formula	symmetry	functional	result
K2TaSBr5	I4mm	r²SCAN+rVV10	unit cell volume 541.0 Å³; number of atoms in the cell 18
LiVO2	I41/amd	r²SCAN+U	unit cell volume (Z = 8) 285.8 Å³
CrRuFeAl	F-43m	LAK	unit cell volume 211.0 Å³; number of formula units Z 4
SrGeV2O8	C2/m	HSE06 hybrid DFT	unit cell volume (24 atoms) 335.3 Å³; volume per atom 13.97 Å³
CsBeBr3	C2/m	optPBE-vdW	unit cell volume 671.7 Å³; number of formula units Z 4; volume per atom 33.58 Å³
VNi2Pt8	C2/m	r2SCAN meta-GGA	unit cell volume 316.6 Å³; number of formula units Z 2
HfTi2B4	Immm	r2SCAN meta-GGA	unit cell volume (Z = 2) 144.5 Å³
Ti3TaTe8	R-3m	r²SCAN+rVV10	unit cell volume (hexagonal axes) 1012 Å³; number of atoms in the cell 36